Compound	Space group	Functional	Energy separation between the two highest valence bands [eV]
CsK4GaO4	Pbca, no. 61	r2SCAN	0.00
CaLu2O4	Fd-3m	r2SCAN	0.00